compound, space group, method, result
AlRhTa2O8, Imm2, MACE-MPA-0 (machine-learned potential), unit-cell volume 266.7 Å³; number of atoms in the cell 24
CdZnS2, P3m1, PET-OMAD-S (machine-learned potential), cell volume V 87.61 Å³; number of formula units Z 1
cubic CaGeO3 perovskite, Pm-3m, TM, cell volume V 52.97 Å³; number of atoms in the cell 5
Cu2ScAlSe4, I-42m, DFT-r2SCAN, volume of the conventional unit cell (Z = 2) 365.5 Å³
rubidium iodate, Pmn21, DFT-r2SCAN, unit cell volume 187.1 Å³; number of formula units Z 2; volume per atom 18.71 Å³
PtZn3, P4/mmm, SCAN+rVV10, unit cell volume 55.56 Å³; number of atoms in the cell 4; volume per atom 13.89 Å³
SrLaAgSe3, P21/m, DFT-PBEsol, cell volume V 319.8 Å³; number of formula units Z 2
ScGe2TaO6, Amm2, DFT-PBEsol, unit cell volume (Z = 2) 264.6 Å³